Ca$_{2}$Mg$_{3}$Al [P6$_{3}$/mmc] was studied in r2SCAN, where its planar-surface α$_{s}$ equals 27 %, its LSPR quality factor −ε′/ε″ (λ = 250 nm) equals 0.99, its reflectance (250 nm) equals 53 % and its luminous transmittance in daylight (10 nm film) equals 29 %.

Within r2SCAN, BaZnPb$_{3}$ [Pm-3m] is found to have a planar-surface α$_{s}$ of 30 %, a LSPR quality factor −ε′/ε″ (λ = 532 nm) of 0.71, a reflectance (532 nm) of 65 %, a luminous transmittance in daylight (10 nm film) of 25 % and a polarization-dependent reflectance difference (532 nm) of 0 points.

Within r2SCAN, NiAs-type PtBi [P63/mmc] is found to have a planar-surface α$_{s}$ of 29 %, a LSPR quality factor −ε′/ε″ (λ = 1550 nm) of 1.30, a reflectance (1550 nm) of 86 %, a polarization-dependent reflectance difference (1550 nm) of 5 points and an intermediate principal plasma energy normalized to the largest of 1.

ZrSb$_{2}$ [Pnma] was studied in r2SCAN, where its planar-surface α$_{s}$ equals 47 %, its LSPR quality factor −ε′/ε″ (λ = 633 nm) equals 0.00 and its reflectance (633 nm) equals 51 %.